Calculated properties

compound; space group; method; crystallographic density D_x [g/cc]; mean distance to the closest neighbouring atom [angstrom]; unit-cell edge length a [angstrom]; Pb-site bond length averaged over the 4 nearest neighbours [angstrom]
PtPb2 intermetallic; Fm-3m; r²SCAN; 13.13; 2.925; 6.756; 2.925